| Formula | Space group | Theory | Conventional cell volume [Å³] | Number of atoms in the cell |
|---|---|---|---|---|
| monoclinic SnAgGe2Te4 | P2/m | r2SCAN | 217.4 | 8 |